Calculated properties

YOF (0001) on 1L-HfSe2 by r2SCAN+rVV10 (remark: this method missed its lab check) => out-of-plane static dielectric constant of the film 11.3
AlGaN2 (100) on Cu (110) by r2SCAN+rVV10 (remark: this method missed its lab check) => out-of-plane static dielectric constant of the film 8.77